Simulation summary

Task: estimate the r2SCAN+rVV10 result for InGaSb2 (100) [zincblende (110)] deposited on Bi2SiO5 (110).
Answer: work of separation W_sep 0.526 J/m^2, shortest distance across the interface 2.09 Å and dipole potential step across the interface 1.56 eV

Q: What does r2SCAN shifted to the HSE06 gap with spin–orbit coupling give for PbGa2Cl2F6 (No. 164)?
A: The direct optical absorption onset E_onset at 1 μm⁻¹ is 5.86 eV, the calculated absorption edge offset above Eg is 0.06 eV, the direct optical absorption onset E_onset at 10 μm⁻¹ is 6.14 eV, the direct-transition absorption coefficient α(589 nm) is 0.00 per μm and the limiting efficiency of a 0.5-micrometre-thick solar cell based on the direct absorption spectrum is 0.0 %.